Simulation summary

Q: What does PET-OMat-S (machine-learned potential) give for Zn2Ge [Fd-3m]?
A: The conventional cell volume (Z = 8) is 413.3 Å³ and the volume per atom is 17.22 Å³.